DFT results

1. Zr3Gd4O12 (P-1, triclinic): r²SCAN vibrational free energy (50 K) 60 meV/atom, vibrational free energy (100 K) 59 meV/atom, vibrational free energy (200 K) 49 meV/atom, vibrational free energy (298 K) 32 meV/atom, vibrational free energy (600 K) -59 meV/atom, vibrational free energy (1000 K) -236 meV/atom
2. In4NAs3 (Amm2, orthorhombic), -0.75% biaxial strain in the (001) plane: r²SCAN longest distance from As to its first shell of neighbours 2.689 Å, strain normal to the (001) plane 0.916 %
3. Ti2Hf5Sc2N10 (C2/m, monoclinic): r²SCAN energy of formation -2.0 eV per atom
4. Ir5RuW2 (Amm2, orthorhombic): r²SCAN nearest neighbours (Ir–Ir) 2.70 Å, nearest neighbours (Ru–Ir) 2.70 Å, nearest neighbours (W–Ru) 2.70 Å, nearest neighbours (W–Ir) 2.71 Å
5. SrZrGeO5 (C2/c): r²SCAN elastic constant (C46) 25.4 GPa
6. L12 Pt3Cr: TM density of states within about 0.2 eV of the Fermi level 1.143 states/eV per atom, mean Fermi velocity 3.239 10⁵ m/s, spin polarisation near the Fermi level 52.00 %, largest spin moment on one atom 2.786 μB [lab value: ordered moment 2.22 μB (for Cr, 300 K, ordered alloy)]
7. amorphous Si0.92Zr0.08O0.23N1.18: r2SCAN+rVV10 (remark: a learned potential made the glass) harmonic heat capacity (500 K) 0.875 J/(g K), harmonic heat capacity (600 K) 0.938 J/(g K)
8. AlCaBa (I4mm, tetragonal): r²SCAN reflectance (450 nm) 48 %, reflectance (550 nm) 54 %, reflectance (633 nm) 61 %, reflectance (650 nm) 62 %
9. SnBa3P3 (P21/c, monoclinic): r2SCAN with spin–orbit coupling (remark: The undoped crystal's own electrons and holes change the coefficient by 10 μV/K or more up to 10¹⁸ per cm³ at 900 K, and the second set's often at heavier doping and lower temperature too. Those values hang on the gap, and on giving electrons and holes the same relaxation time. r2SCAN usually makes a gap too narrow. HSE06 gives these bands a gap of 1.37 eV) undoped Seebeck coefficient with scattering by density of states (600 K) 443 μV/K, undoped Seebeck coefficient with scattering by density of states (900 K) 346 μV/K
10. Mn4OF6 (P42/nmc, tetragonal): r2SCAN+U Curie Weiss temperature -149 K
11. Ga4Ni2Co (I4/mmm, tetragonal): r²SCAN resistivity times mean free path along worst axis 10.8 ×10⁻¹⁶ Ω m², spin polarisation of current 23 %
12. Au2Ga2SeS3 (C2): r²SCAN energy above hull 100 meV/atom, cohesive energy 3.43 eV/atom, density 6.56 g/cm³, formation energy with spin-orbit coupling -0.428 eV/atom
13. orthorhombic ScGdO3, on the r2SCAN structure: HISS calculated band gap 7.1 eV
14. GaCdRhIr (F-43m, cubic): r²SCAN lowest optical phonon at the zone centre (negative if imaginary) 143.8 cm⁻¹
15. BiCs4SbCl12 (I41/amd, tetragonal), at 300 K: r2SCAN+rVV10 cubic forces at classical thermal displacements percent of harmonic 24, four phonon percent of heat carrying phonons scattering 12, tunnelling percent of conductivity 37
16. PtTeSe on SnS: r2SCAN+rVV10 with HSE06 band edges electron barrier from the lower sheet into the upper -1.12 eV
17. β-Mo2HfO8, iron at the hafnium position: r2SCAN with HSE06 band edges zero phonon line (electron capture at charge 0) 3.22 eV, relaxation energy (electron capture at charge 0) 0.92 eV, mean phonon energy (electron capture at charge 0) 70 meV, lower bound on the Huang Rhys factor (electron capture at charge 0) 13.2, emission peak if radiative (electron capture at charge 0) 2.30 eV
18. InTaSe4 (P2/c): HSE06 (remark: doubtful) calculated band gap 0.2 eV
19. NpFr2Br6 (Fm-3m, cubic): r2SCAN+U largest spin moment within a sphere 2.99 μB
20. SnMgCu2Te4 (I-42m, tetragonal), zinc at the copper position: r2SCAN+rVV10 with HSE06 band edges transition level above valence band (+1/0) 0.90 eV, transition level below conduction band (+1/0) 0.03 eV
21. Co8Zr3Y (R3m, rhombohedral): r²SCAN electrons per atom (filled shells, Y 4d) 2.5, band centre from the Fermi level (filled shells, Y 4d) -2.64 eV, electrons per atom (filled shells, Zr 4d) 3.2, band centre from the Fermi level (filled shells, Zr 4d) -2.57 eV, electrons per atom (filled shells, Co 3d) 7.8, band centre from the Fermi level (filled shells, Co 3d) -2.38 eV
22. PdTaTiHf (P4mm, tetragonal), (1 1 0) slab, 9.1 Å film: HSE06 density of states within about 0.2 eV of the Fermi level 0.731 states/eV per atom
23. cubic antiperovskite Ca3PN, hole carriers: HSE06 with spin–orbit coupling Seebeck coefficient at 300 K (doping 1e+18 per cm³) 453 μV/K, Seebeck coefficient at 300 K (doping 1e+19 per cm³) 263 μV/K, Seebeck coefficient at 300 K (doping 1e+20 per cm³) 108 μV/K, Seebeck coefficient at 300 K (doping 1e+21 per cm³) 29 μV/K
24. C14H16CoN6O4S2 (P-1, triclinic): r2SCAN+rVV10 mean Bader charge (Co) 1.44 e, mean Bader charge (C) 0.45 e, mean Bader charge (O) -1.25 e, mean Bader charge (N) -1.35 e, mean Bader charge (H) 0.32 e, mean Bader charge (S) 0.12 e